First-principles data

| Formula | Symmetry | Functional | Optical absorption per unit volume of a small spherical particle in water between 400 and 700 nm [μm²/μm³] | Optical absorption per unit volume of a small spherical particle in water between 700 and 1350 nm [μm²/μm³] |
|---|---|---|---|---|
| intermetallic Sr2AgSn3 | Cm, no. 8 | DFT-r2SCAN | 14 | 4.9 |